DFT results

Formula, Space group, Method, Result
Cs4Rb3KBr8, R-3m, r2SCAN+rVV10, "cell volume V (hexagonal axes, 48 atoms) 2054 Å³"
InAlSb2, F-43m, DFT-PBE, cell volume V (64 atoms) 2138 Å³; volume per atom 33.40 Å³
CuBO2, P21/c, DFT-r2SCAN, cell volume V 178.4 Å³; number of atoms in the cell 16; volume per atom 11.15 Å³
Ir3Pd3Ge2Si, Amm2, MACE-MPA-0 (machine-learned potential), cell volume V 264.9 Å³; number of atoms in the cell 18; volume per atom 14.72 Å³
TaPd2, Immm, DFT-HSE06, cell volume V (Z = 2) 93.10 Å³; volume per atom 15.52 Å³
HfTiN2S, I4mm, AM05, cell volume V (Z = 2) 181.3 Å³
Cd5ZnS4Te2, P3m1, PET-OMat-S (machine-learned potential), cell volume V (Z = 1) 339.3 Å³; volume per atom 28.28 Å³
Mg3Ca, Pm-3m, WC, cell volume V (4 atoms) 106.0 Å³
Cu3Mn2O3F3, P1, DFT-r2SCAN, cell volume V 142.8 Å³; number of atoms in the cell 11; volume per atom 12.98 Å³
K4TlCl5, I4/m, r2SCAN+rVV10, cell volume V 614.0 Å³; number of formula units Z 2; volume per atom 30.70 Å³
Al3BN4, P-43m, SOGGA, cell volume V (Z = 1) 73.58 Å³; volume per atom 9.197 Å³
Al4(P2S6)3, C2, r2SCAN+rVV10, cell volume V 1144 Å³; number of atoms in the cell 56